Stillinger-Weber (force field) gives zinc-blende ZnTe (-2.4% biaxial strain parallel to (001)) an energy relative to the unstrained cell of 7.322 meV/atom and a mean in-plane stress, positive in tension of -1.805 GPa.
Stillinger-Weber (force field) gives zinc-blende CdTe [F-43m] (+1.2% biaxial strain in the (001) plane) an energy relative to the unstrained cell of 1.876 meV/atom and a mean in-plane stress, positive in tension of 0.729 GPa.
PBE+D3 gives AlBP$_{2}$ [P-4m2, no. 115] (+2% axial strain in the [100] direction) an energy relative to the unstrained cell of 3.734 meV/atom and a uniaxial stress, positive in tension of 3.770 GPa.
DFT-PBEsol predicts that SnSi5 [I-4m2] (+3% biaxial strain in the (001) plane, other dimensions held) has an energy relative to the unstrained cell of 21.70 meV/atom and a mean in-plane stress, positive in tension of 4.965 GPa.
PET-OMAD-S (machine-learned potential) predicts that lithium selenogallate (LiGaSe$_{2}$) [R3m, no. 160] (+1.2% shear, axes [1-100] and [0001]) has an energy relative to the unstrained cell of 0.111 meV/atom and a shear stress of 0.125 GPa.
DFT-PBEsol predicts that a sheet of GeC (-0.8% uniaxial strain along a shortest lattice vector) has an energy relative to the unstrained cell of 1.446 meV/atom and a uniaxial stress, positive in tension of -1.173 N/m.
DFT-r2SCAN predicts that Pb$_{3}$Cd$_{3}$S$_{2}$Se$_{4}$ [P4mm, no. 99] (-1.6% biaxial strain parallel to (110)) has an energy relative to the unstrained cell of 6.304 meV/atom and a mean in-plane stress, positive in tension of -2.426 GPa.
DFT-PBEsol predicts that B3 aluminium phosphide ((110) biaxial strain, ε$_{∥}$ = +1.6%, ε$_{⊥}$ = 0) has an energy relative to the unstrained cell of 6.476 meV/atom and a mean in-plane stress, positive in tension of 3.142 GPa.